Computed values

When Rb₂AgSbCl₆ (I4/m, #87) is calculated with r2SCAN+rVV10, the density is 3.55 g/cm³, the energy above competing phases is 6 meV/atom and the cohesive energy is 3.08 eV/atom.
We ran r2SCAN+rVV10 on RbTi(CO₃)₂ (P-4n2, #118) and found that its density is 2.92 g/cm³ and its cohesive energy is 5.81 eV/atom.
We ran r2SCAN+U on CoAsO₄ (Imma, #74) and found that its density is 5.11 g/cm³ and its energy above competing phases is 112 meV/atom.
When diamminedichloronickel(II) (Cm, #8) is calculated with r2SCAN+rVV10, the density is 2.34 g/cm³, the energy above competing phases is 41 meV/atom and the cohesive energy is 3.47 eV/atom.
We ran r2SCAN+rVV10 on intermetallic Nb₉Pd (R-3m, #166) and found that its density is 8.94 g/cm³, its energy above competing phases is 38 meV/atom, its cohesive energy is 6.58 eV/atom and its states at Fermi level is 0.96 per eV per atom.
When MnZrN (P4/mmm) is calculated with r2SCAN+rVV10, the density is 6.88 g/cm³, the cohesive energy is 6.05 eV/atom and the states at Fermi level is 0.48 per eV per atom.
We ran r2SCAN+rVV10 on CsAgPdBr₆ (cesium silver palladium bromide) (F-43m, #216) and found that its density is 4.78 g/cm³, its cohesive energy is 2.60 eV/atom and its states at Fermi level is 0.35 per eV per atom.
When intermetallic Ta₂W (I4/mmm, #139) is calculated with DFT-r2SCAN, the density is 17.53 g/cm³, the cohesive energy is 8.04 eV/atom and the states at Fermi level is 0.89 per eV per atom.